Simulation summary

Al₂NaKPo₃Te (space group C2) was studied in PBEsol, where its unit cell volume (Z = 2) equals 501.1 Å³.
ordered WSe₁.₂₅Te₀.₇₅ (space group Cm) was studied in r2SCAN+D3(BJ), where its unit-cell volume (24 atoms) equals 539.5 Å³.
Within vdW-DF3-opt2, Bi₄As₂S₃ (space group P-3m1) is found to have a unit cell volume of 237.5 Å³ and a number of formula units Z of 1.
Ni₆MoTi (space group P-6m2) was studied in r²SCAN, where its cell volume V (8 atoms) equals 91.84 Å³.
defect chalcopyrite Ga₂ZnS₄ was studied in PBEsol, where its conventional cell volume (Z = 2) equals 284.8 Å³ and its volume per atom equals 20.34 Å³.
AlMnIr₂ (space group R-3m) was studied in r²SCAN, where its conventional cell volume (hexagonal axes, 24 atoms) equals 328.6 Å³.
SnCd₂MgSe₄ (space group Imm2) was studied in rev-vdW-DF2, where its unit cell volume (Z = 2) equals 440.3 Å³ and its volume per atom equals 27.52 Å³.
Within r²SCAN, marcasite-type RuP2 (space group Pnnm) is found to have a unit cell volume (Z = 2) of 87.42 Å³.
L12 Pt₃Al was studied in rMS-RPBEl, where its conventional cell volume equals 58.02 Å³, its number of formula units Z equals 1 and its volume per atom equals 14.51 Å³.
Within r²SCAN, Zn₂PbGeO₆ (space group R3) is found to have a unit-cell volume (hexagonal axes, Z = 3) of 329.4 Å³ and a volume per atom of 10.98 Å³.
Within r²SCAN, CuCs₃O₃ (space group C2/m) is found to have a conventional cell volume (Z = 4) of 632.5 Å³.
FeO (space group I-4m2) was studied in r2SCAN+U, where its cell volume V (Z = 2) equals 47.92 Å³ and its volume per atom equals 11.98 Å³.
Cr₂NiK₂Se₆ (space group C2/m) was studied in r²SCAN, where its conventional cell volume equals 536.4 Å³ and its number of formula units Z equals 2.
Within LDA, Cu₄Pt (space group I4/m) is found to have a cell volume of 117.5 Å³ and a number of atoms in the cell of 10.
AlAuS₂ (space group I-42d) was studied in PBEsol, where its volume of the unit cell (16 atoms) equals 326.6 Å³.
Within PBEsol, B2 MnZn (space group Pm-3m) is found to have a conventional cell volume of 25.43 Å³ and a number of atoms in the cell of 2.
Within PBE, Ge2ZrHfO6 (space group P4/mmm) is found to have a unit cell volume (10 atoms) of 139.8 Å³.
Bi₂Mg₂Ca (space group P-3m1) was studied in r2SCAN+D3(BJ), where its unit cell volume (5 atoms) equals 147.6 Å³.
IrBi₂O₆ (space group Pbca) was studied in r2SCAN+rVV10, where its unit cell volume equals 453.2 Å³ and its number of formula units Z equals 4.
h-MnYO₃ (space group P6₃cm) was studied in LDA, where its unit cell volume equals 350.1 Å³ and its number of atoms in the cell equals 30.
HfMgSb (space group P4/nmm) was studied in LDA, where its volume of the unit cell equals 130.4 Å³ and its number of atoms in the cell equals 6.
Within r²SCAN, W₃HfC₄ (space group R3m) is found to have a cell volume (hexagonal axes, Z = 3) of 257.8 Å³ and a volume per atom of 10.74 Å³.
Hf₂CS (space group R3m) was studied in r2SCAN+SOC, where its cell volume V (hexagonal axes, Z = 3) equals 177.8 Å³.
Ni₄PtRuSi₆ (space group Pmm2) was studied in WC, where its cell volume V equals 147.0 Å³ and its number of atoms in the cell equals 12.
Within MACE-MPA-0 (machine-learned potential), PbSrSSe (space group R3m) is found to have a unit cell volume (hexagonal axes) of 350.8 Å³ and a number of atoms in the cell of 12.
CdAg₄Si₂S₇ (space group Cc) was studied in r²SCAN, where its volume of the unit cell equals 1219 Å³ and its number of formula units Z equals 4.
BaLi₂O₂ (space group P-3m1) was studied in MACE-MPA-0 (machine-learned potential), where its unit-cell volume equals 70.46 Å³ and its number of formula units Z equals 1.
Within r²SCAN, AuAgSr₂O₄ (space group C2/m) is found to have a volume of the unit cell (16 atoms) of 250.2 Å³.
Within SevenNet-l3i5 (machine-learned potential), ordered In₀.₂Al₀.₄Ga₀.₄Sb₀.₆As₀.₄ (space group Cm) is found to have a cell volume of 570.0 Å³ and a number of atoms in the cell of 20.
HfSiC₂ (space group P6₃mc) was studied in PET-OMAD-S (machine-learned potential), where its unit-cell volume equals 104.4 Å³, its number of formula units Z equals 2 and its volume per atom equals 13.05 Å³.
Al₃MgSr₂ (space group R-3m) was studied in r²SCAN, where its unit cell volume (hexagonal axes, 18 atoms) equals 452.0 Å³.
rock-salt EuS (space group Fm-3m) was studied in r2SCAN+rVV10, where its unit-cell volume (Z = 4) equals 198.6 Å³.